Simulation summary

Task: estimate the r²SCAN+rVV10 result for SnTeSe4 (C2/m) (at 300 K).
Answer: lattice thermal conductivity within one 100 nm grain (a) 0.67 W/(m K), lattice thermal conductivity within one 100 nm grain (b) 3.7 W/(m K) and lattice thermal conductivity within one 100 nm grain (c) 3.4 W/(m K)

Q: What does r²SCAN+U give for CeH2CP2O6 (C2/m) (at a temperature of 600 K)?
A: The lattice thermal conductivity within one 100 nm grain (b) is 2.0 W/(m K) and the lattice thermal conductivity within one 100 nm grain (c) is 2.1 W/(m K).

Q: What does r²SCAN+rVV10 give for KPrS2 (R-3m) (at a temperature of 300 K)?
A: The lattice thermal conductivity within one 100 nm grain (a) is 4.0 W/(m K), the lattice thermal conductivity within one 100 nm grain (b) is 4.0 W/(m K) and the lattice thermal conductivity within one 100 nm grain (c) is 1.5 W/(m K).

Q: What does r²SCAN+rVV10 give for K2NiVS4 (Fddd) (at 300 K)?
A: The lattice thermal conductivity within one 100 nm grain (a) is 1.7 W/(m K), the lattice thermal conductivity within one 100 nm grain (b) is 0.58 W/(m K) and the lattice thermal conductivity within one 100 nm grain (c) is 0.43 W/(m K).

Q: What does r²SCAN+U give for Bi2FeTiO6 (P1) (at a temperature of 300 K)?
A: The lattice thermal conductivity within one 100 nm grain (a) is 2.1 W/(m K), the lattice thermal conductivity within one 100 nm grain (b) is 1.9 W/(m K) and the lattice thermal conductivity within one 100 nm grain (c) is 1.8 W/(m K).

Q: What does r²SCAN+rVV10 give for Rb2PtS2 (Immm) (at a temperature of 300 K)?
A: The lattice thermal conductivity within one 100 nm grain (a) is 5.9 W/(m K), the lattice thermal conductivity within one 100 nm grain (b) is 1.3 W/(m K) and the lattice thermal conductivity within one 100 nm grain (c) is 1.4 W/(m K).

Q: What does DFT (r2SCAN) give for BaAl4O7 (Pnma) (at 300 K)?
A: The lattice thermal conductivity within one 100 nm grain (a) is 2.1 W/(m K), the lattice thermal conductivity within one 100 nm grain (b) is 1.5 W/(m K) and the lattice thermal conductivity within one 100 nm grain (c) is 2.6 W/(m K).

Q: What does r²SCAN+rVV10 give for ordered BaTe0.75Se0.25 (Cmmm) (at a temperature of 300 K)?
A: The lattice thermal conductivity within one 100 nm grain (a) is 3.4 W/(m K), the lattice thermal conductivity within one 100 nm grain (b) is 3.0 W/(m K) and the lattice thermal conductivity within one 100 nm grain (c) is 3.5 W/(m K).

Task: estimate the r²SCAN+rVV10 result for Mg2GeSe4 (I-42m) (at a temperature of 300 K).
Answer: lattice thermal conductivity within one 100 nm grain (a) 2.3 W/(m K), lattice thermal conductivity within one 100 nm grain (b) 2.3 W/(m K) and lattice thermal conductivity within one 100 nm grain (c) 3.3 W/(m K)

Task: estimate the DFT (r2SCAN) result for Han purple (BaCuSi2O6) (I41/acd) (at a temperature of 300 K).
Answer: lattice thermal conductivity within one 100 nm grain (a) 2.3 W/(m K), lattice thermal conductivity within one 100 nm grain (b) 2.3 W/(m K) and lattice thermal conductivity within one 100 nm grain (c) 0.48 W/(m K)

Q: What does DFT (r2SCAN) give for CuInGeS4 (I-4) (at a temperature of 600 K)?
A: The lattice thermal conductivity within one 100 nm grain (a) is 1.7 W/(m K), the lattice thermal conductivity within one 100 nm grain (b) is 1.7 W/(m K) and the lattice thermal conductivity within one 100 nm grain (c) is 2.6 W/(m K).

Q: What does r²SCAN+U give for CaV2O(PO4)2 (Pnma) (at a temperature of 300 K)?
A: The lattice thermal conductivity within one 100 nm grain (a) is 1.9 W/(m K), the lattice thermal conductivity within one 100 nm grain (b) is 2.4 W/(m K) and the lattice thermal conductivity within one 100 nm grain (c) is 1.1 W/(m K).